{"formula": "La1 Mn1 O6 Sr1 Ta1", "sg": "Pc", "xc": "r2SCAN+U", "net magnetic moment [μB per formula unit]": 0.00}
{"formula": "Co1 Li2 Mg1 N2", "sg": "R3m", "xc": "PBEsol+SOC", "remark": "not the ground state", "net moment per formula unit [μB]": 2.06}
{"formula": "C1 Mn2 Ru1 Zn1", "sg": "P4/mmm", "xc": "DFT-PBEsol", "remark": "not the ground state", "total magnetic moment per formula unit [μB]": 3.95}
{"formula": "Cr5 I4 P4", "sg": "P3m1", "xc": "DFT-r2SCAN", "remark": "another spin order may be lower", "magnetic moment [μB/formula unit]": 13.73}